Simulation summary

| crystal | space group | case | theory | remark | highest optical phonon frequency at Γ [cm⁻¹] |
|---|---|---|---|---|---|
| Mn2Sb2Sr | P-3m1, No. 164 | - | DFT-r2SCAN | not the ground state; doubtful: it relaxed to a cell whose proportions differ from the given one's by over 8%; without LO-TO splitting | 178 |
| MnIrGa | I4mm | on the lattice of MnCoGa | PET-OMat-S (machine-learned potential) | without LO-TO splitting | 278 |